Hf3NiCu2 (Cmmm); r2SCAN; energy above the ground-state hull 98 meV per atom; cohesive energy (E_coh) 5.44 eV per atom; total DOS at the Fermi energy 1.01 per eV per atom; γ_bare 14.28 mJ/(mol K²); crystal density 12.19 g cm⁻³; heat of formation with spin-orbit effects included -0.191 eV per atom
BiFO2Sn (P21/m); r2SCAN; heat capacity at constant volume (50 K) 30.0 J/(mol K); heat capacity at constant volume (100 K) 59.5 J/(mol K); heat capacity at constant volume (200 K) 93.5 J/(mol K); heat capacity at constant volume (298 K) 107.5 J/(mol K); heat capacity at constant volume (600 K) 120.0 J/(mol K); heat capacity at constant volume (1000 K) 123.0 J/(mol K)